DFT results

According to DFT-r2SCAN, K$_{2}$Cd$_{2}$PbAs (P4mm) has an e-ph-limited resistivity at room temperature, minimised over current direction of 23.50 μΩ cm, a maximum-to-minimum directional resistivity ratio of 22.82, an electrical resistivity due to phonon scattering at 77 K, calculated with Ziman's formula and the r2SCAN functional of 8.02 μΩ cm, a temperature coefficient of resistivity (TCR) due to electron-phonon scattering at room temperature, calculated with r2SCAN of 0.34 % per K, an electron transport lifetime τ$_{tr}$ at room temperature (Drude model, r2SCAN) of 12.5 fs and a r2SCAN plasma frequency of 3.36 eV. According to DFT-PBEsol, Ti2PTe2 (R-3m) has an e-ph-limited resistivity at room temperature, minimised over current direction of 36.56 μΩ cm, a maximum-to-minimum directional resistivity ratio of 1.94, a resistivity due to phonon scattering at 77 K, calculated with Ziman's formula of 5.53 μΩ cm, a temperature coefficient of the phonon-limited resistivity at room temperature of 0.38 % per K, a Drude transport lifetime τ$_{tr}$ at room temperature of 10.2 fs and a Drude plasma frequency ω$_{p}$ from PBEsol of 3.31 eV. According to DFT-PBEsol, AuCu3-type LaPd$_{3}$ has an e-ph-limited resistivity at room temperature, minimised over current direction of 7.44 μΩ cm, a maximum-to-minimum directional resistivity ratio of 1.00, a resistivity due to phonon scattering at 77 K, calculated with Ziman's formula of 1.42 μΩ cm, a temperature coefficient of the phonon-limited resistivity at room temperature of 0.348 % per K, a Drude transport lifetime τ$_{tr}$ at room temperature of 31.4 fs and a Drude plasma frequency ω$_{p}$ from PBEsol of 4.58 eV. According to DFT-PBEsol, Hf$_{3}$N$_{2}$S (P$\bar{6}$m2) has an e-ph-limited resistivity at room temperature, minimised over current direction of 16.92 μΩ cm, a maximum-to-minimum directional resistivity ratio of 2.24, a resistivity due to phonon scattering at 77 K, calculated with Ziman's formula of 3.26 μΩ cm, a temperature coefficient of the phonon-limited resistivity at room temperature of 0.41 % per K, a Drude transport lifetime τ$_{tr}$ at room temperature of 17.7 fs and a Drude plasma frequency ω$_{p}$ from PBEsol of 3.21 eV. At the DFT-r2SCAN level, LiCd$_{2}$Bi (P4/mmm) shows an e-ph-limited resistivity at room temperature, minimised over current direction of 11.64 μΩ cm, a maximum-to-minimum directional resistivity ratio of 1.61, an electrical resistivity due to phonon scattering at 77 K, calculated with Ziman's formula and the r2SCAN functional of 3.55 μΩ cm, a temperature coefficient of resistivity (TCR) due to electron-phonon scattering at room temperature, calculated with r2SCAN of 0.34 % per K, an electron transport lifetime τ$_{tr}$ at room temperature (Drude model, r2SCAN) of 5.3 fs and a r2SCAN plasma frequency of 7.68 eV. According to DFT-PBEsol, ThIrAl (P$\bar{6}$2m) has an e-ph-limited resistivity at room temperature, minimised over current direction of 28.29 μΩ cm, a maximum-to-minimum directional resistivity ratio of 1.88, a resistivity due to phonon scattering at 77 K, calculated with Ziman's formula of 7.94 μΩ cm, a temperature coefficient of the phonon-limited resistivity at room temperature of 0.35 % per K, a Drude transport lifetime τ$_{tr}$ at room temperature of 11.5 fs and a Drude plasma frequency ω$_{p}$ from PBEsol of 3.22 eV. According to DFT-PBEsol, NaPdH$_{3}$ (Pm$\bar{3}$m) has an e-ph-limited resistivity at room temperature, minimised over current direction of 2.42 μΩ cm, a maximum-to-minimum directional resistivity ratio of 1.00, a resistivity due to phonon scattering at 77 K, calculated with Ziman's formula of 0.10 μΩ cm, a temperature coefficient of the phonon-limited resistivity at room temperature of 0.83 % per K, a Drude transport lifetime τ$_{tr}$ at room temperature of 44.2 fs and a Drude plasma frequency ω$_{p}$ from PBEsol of 6.77 eV. According to DFT-PBEsol, SrZn$_{2}$ (Imma) has an e-ph-limited resistivity at room temperature, minimised over current direction of 36.03 μΩ cm, a maximum-to-minimum directional resistivity ratio of 1.26, a resistivity due to phonon scattering at 77 K, calculated with Ziman's formula of 8.32 μΩ cm, a temperature coefficient of the phonon-limited resistivity at room temperature of 0.34 % per K, a Drude transport lifetime τ$_{tr}$ at room temperature of 8.5 fs and a Drude plasma frequency ω$_{p}$ from PBEsol of 3.76 eV. At the DFT-PBEsol level, ZrNi$_{2}$Al$_{5}$ (I4/mmm) shows an e-ph-limited resistivity at room temperature, minimised over current direction of 11.55 μΩ cm, a maximum-to-minimum directional resistivity ratio of 2.20, a resistivity due to phonon scattering at 77 K, calculated with Ziman's formula of 1.67 μΩ cm, a temperature coefficient of the phonon-limited resistivity at room temperature of 0.385 % per K, a Drude transport lifetime τ$_{tr}$ at room temperature of 20.5 fs and a Drude plasma frequency ω$_{p}$ from PBEsol of 4.11 eV. At the DFT-PBEsol level, BaPd$_{2}$As$_{2}$ (P4/mmm) shows an e-ph-limited resistivity at room temperature, minimised over current direction of 33.57 μΩ cm, a maximum-to-minimum directional resistivity ratio of 1.98, a resistivity due to phonon scattering at 77 K, calculated with Ziman's formula of 8.30 μΩ cm, a temperature coefficient of the phonon-limited resistivity at room temperature of 0.35 % per K, a Drude transport lifetime τ$_{tr}$ at room temperature of 7.1 fs and a Drude plasma frequency ω$_{p}$ from PBEsol of 4.15 eV. At the DFT-PBEsol level, Sr3RuRh5P6 (C2) shows an e-ph-limited resistivity at room temperature, minimised over current direction of 156.52 μΩ cm, a maximum-to-minimum directional resistivity ratio of 2.19, a resistivity due to phonon scattering at 77 K, calculated with Ziman's formula of 28.41 μΩ cm, a temperature coefficient of the phonon-limited resistivity at room temperature of 0.391 % per K, a Drude transport lifetime τ$_{tr}$ at room temperature of 8.0 fs and a Drude plasma frequency ω$_{p}$ from PBEsol of 1.65 eV. According to DFT-PBEsol, Li$_{2}$PtH$_{2}$ (I4/mmm) has an e-ph-limited resistivity at room temperature, minimised over current direction of 3.41 μΩ cm, a maximum-to-minimum directional resistivity ratio of 22.82, a resistivity due to phonon scattering at 77 K, calculated with Ziman's formula of 0.80 μΩ cm, a temperature coefficient of the phonon-limited resistivity at room temperature of 0.462 % per K, a Drude transport lifetime τ$_{tr}$ at room temperature of 45.0 fs and a Drude plasma frequency ω$_{p}$ from PBEsol of 4.27 eV. At the DFT-PBEsol level, MgRh$_{2}$Al (P4/mmm) shows an e-ph-limited resistivity at room temperature, minimised over current direction of 2.97 μΩ cm, a maximum-to-minimum directional resistivity ratio of 1.11 and a square-wire resistivity ρ (w = 8 nm, T = 300 K) of 15.1 μΩ cm. According to DFT-PBEsol, LaNiC$_{2}$ (Cc) has an e-ph-limited resistivity at room temperature, minimised over current direction of 65.99 μΩ cm, a maximum-to-minimum directional resistivity ratio of 2.37, a resistivity due to phonon scattering at 77 K, calculated with Ziman's formula of 9.24 μΩ cm, a temperature coefficient of the phonon-limited resistivity at room temperature of 0.426 % per K, a Drude transport lifetime τ$_{tr}$ at room temperature of 11.1 fs and a Drude plasma frequency ω$_{p}$ from PBEsol of 2.08 eV. According to DFT-PBEsol, SrCu$_{2}$Si$_{2}$ (I4/mmm) has an e-ph-limited resistivity at room temperature, minimised over current direction of 7.38 μΩ cm, a maximum-to-minimum directional resistivity ratio of 1.54 and a square-wire resistivity ρ (w = 8 nm, T = 300 K) of 17.4 μΩ cm. At the DFT-r2SCAN level, LaZn$_{2}$Al$_{2}$ (I4/mmm) shows an e-ph-limited resistivity at room temperature, minimised over current direction of 11.56 μΩ cm, a maximum-to-minimum directional resistivity ratio of 1.99, an electrical resistivity due to phonon scattering at 77 K, calculated with Ziman's formula and the r2SCAN functional of 2.15 μΩ cm, a temperature coefficient of resistivity (TCR) due to electron-phonon scattering at room temperature, calculated with r2SCAN of 0.37 % per K, an electron transport lifetime τ$_{tr}$ at room temperature (Drude model, r2SCAN) of 15.3 fs and a r2SCAN plasma frequency of 4.81 eV. According to DFT-r2SCAN, beta-PdBi$_{2}$ has an e-ph-limited resistivity at room temperature, minimised over current direction of 37.70 μΩ cm, a maximum-to-minimum directional resistivity ratio of 1.23, an electrical resistivity due to phonon scattering at 77 K, calculated with Ziman's formula and the r2SCAN functional of 9.73 μΩ cm, a temperature coefficient of resistivity (TCR) due to electron-phonon scattering at room temperature, calculated with r2SCAN of 0.34 % per K, an electron transport lifetime τ$_{tr}$ at room temperature (Drude model, r2SCAN) of 3.1 fs and a r2SCAN plasma frequency of 6.27 eV.